Simulation summary

Compound & Symmetry & System & Theory & Remark & Result \\
\hline
pyrochlore indium disilicate & - & substitutional Fe impurity at the In site (Fe$_{\mathrm{In}}$), 1 in 8 & BEEF-vdW & - & net spin magnetization integrated over the cell 5 μB; max. atomic spin moment m$_s$ 3.967 μB \\
Ba$_3$Hf$_2$O$_9$V & P$\bar{3}$m1 & neutral interstitial Cu (Cu$_{\mathrm{i}}$), 30-atom cell & HISS & - & net spin magnetization integrated over the cell 3 μB; max. atomic spin moment m$_s$ 1.635 μB \\
cubic double perovskite strontium aluminum tantalate & - & substitutional Na impurity at the Ta site (Na$_{\mathrm{Ta}}$), 1 in 4 & DFT (r2SCAN) & doubtful: the moment doesn't fit the electron count, so bands are partly filled on this k-mesh & net spin magnetization integrated over the cell 3.597 μB; max. atomic spin moment m$_s$ 0.334 μB \\
S$_8$Sn$_3$Ti & P3m1 & substitutional Sb impurity at the S site (Sb$_{\mathrm{S}}$) (site 7 of 8), 1 in 24 & DFT (LDA) & doubtful: the moment doesn't fit the electron count, so bands are partly filled on this k-mesh & net spin magnetization integrated over the cell 0.730 μB; max. atomic spin moment m$_s$ 0.244 μB \\
FeLa$_2$NaO$_6$ & R$\bar{3}$ & neutral La vacancy defect (Vac$_{\mathrm{La}}$), 30-atom cell & DFT (PBEsol) & - & net spin magnetization integrated over the cell 12 μB; max. atomic spin moment m$_s$ 2.207 μB \\
Fe$_2$O$_9$RuSr$_3$ & P$\bar{3}$m1 & substitutional Co impurity at the Fe site (Co$_{\mathrm{Fe}}$), 1 in 6 & hybrid DFT (HSE06) & - & net spin magnetization integrated over the cell 31 μB; max. atomic spin moment m$_s$ 3.915 μB \\
AlCrFeHf & F$\bar{4}$3m & neutral Hf vacancy defect (Vac$_{\mathrm{Hf}}$), 32-atom cell & DFT (PBEsol) & doubtful: the moment doesn't fit the electron count, so bands are partly filled on this k-mesh & net spin magnetization integrated over the cell 16.23 μB; max. atomic spin moment m$_s$ 2.519 μB \\
Cd5SSeTe3 & Cm, No. 8 & neutral Va_{Cd} (next to 1 Se and 3 Te), cell size N_atoms = 30 & DFT (PBEsol) & doubtful & net spin magnetization integrated over the cell 0.155 μB; max. atomic spin moment m$_s$ 0.026 μB \\
AsIn$_4$PSb$_2$ & I$\bar{4}$2m & substitutional Sn impurity at the In site (Sn$_{\mathrm{In}}$), 1 in 16 & r²SCAN+rVV10 & doubtful & net spin magnetization integrated over the cell 0.250 μB; max. atomic spin moment m$_s$ 0.034 μB \\
Pt8Cu & I4/mmm & Ni substituting for Pt (next to 2 Cu and 10 Pt), 12.5% Ni & HISS & doubtful & net spin magnetization integrated over the cell 2.556 μB \\
CdGeK$_2$O$_4$ & I$\bar{4}$ & substitutional In impurity at the Ge site (In$_{\mathrm{Ge}}$), 1 in 4 & r²SCAN+rVV10 & - & net spin magnetization integrated over the cell 1 μB; max. atomic spin moment m$_s$ 0.172 μB \\
beta-mercury sulfide & F$\bar{4}$3m & substitutional Nb impurity at the Hg site (Nb$_{\mathrm{Hg}}$), 1 in 16 & r²SCAN+D3(BJ)-ATM & doubtful: the moment doesn't fit the electron count, so bands are partly filled on this k-mesh & net spin magnetization integrated over the cell 1.963 μB; max. atomic spin moment m$_s$ 1.098 μB \\
SnS2 & R-3m & Y substituting for Sn (site 1 of 2), 1 in 12 & hybrid DFT (HSE06) & doubtful & net spin magnetization integrated over the cell 0.248 μB; max. atomic spin moment m$_s$ 0.025 μB \\
In2GaAl3Sb6 & Pmm2 & neutral In vacancy, 48-atom cell & DFT (PBEsol) & doubtful & net spin magnetization integrated over the cell 0.343 μB; max. atomic spin moment m$_s$ 0.050 μB \\
CoFeNiO$_4$ & Imma & neutral O vacancy defect (Vac$_{\mathrm{O}}$) (next to 1 Co, 1 Fe and 2 Ni), 28-atom cell & r²SCAN+rVV10 & - & net spin magnetization integrated over the cell 34 μB; max. atomic spin moment m$_s$ 3.781 μB \\
Br$_2$Cl$_4$GeRb$_2$ & I4/mmm & substitutional Te impurity at the Cl site (Te$_{\mathrm{Cl}}$), 1 in 16 & PBEsol+SOC & doubtful: the moment doesn't fit the electron count, so bands are partly filled on this k-mesh & net spin magnetization integrated over the cell 0.702 μB; max. atomic spin moment m$_s$ 0.276 μB; maximum on-site orbital magnetic moment (absolute value) 0.005 μB \\